Formula & Space group & Case & Theory & Largest lasting magnetic moment of any d shell in the paramagnetic regime [Bohr magnetons] & Maximum equal-time d-shell moment [Bohr magnetons] & Effective mass enhancement \\
\hline
ZrTiIr6 & Fm-3m & -1.6% uniaxial strain along [001] & PBEsol+DMFT & 0.065 & 1.561 & 1.009 \\